Computed values

CdNbPt2 (P4/mmm) / DFT-HSE06 / unit cell volume (Z = 1) 66.20 Å³
Lu2GaBiO6 (P-6m2) / MACE-MPA-0+D3(BJ) (machine-learned potential) / unit cell volume (Z = 1) 138.7 Å³
InAl4N4As (R3m) / PET-OMat-S (machine-learned potential) / unit cell volume (hexagonal axes) 410.0 Å³ / number of atoms in the cell 30 / volume per atom 13.67 Å³
alpha-PbO2-type GeO2 (Pbcn) / SevenNet-0 (machine-learned potential) / unit cell volume (12 atoms) 114.2 Å³